Crystal; Space group; Case; Functional; Lattice thermal conductivity [W/(m K)]; Isotopically pure lattice thermal conductivity [W/(m K)]; Lattice thermal conductivity in 100 nm grains [W/(m K)]; Lattice thermal diffusivity [mm²/s]; Isochoric heat capacity [MJ/(m³ K)]; Heat capacity weighted anharmonic linewidth percent of frequency
Mg2NiO4; Imma; at 600 K; r2SCAN+U; 14; 14; 9.4; 3.7; 3.75; 1.6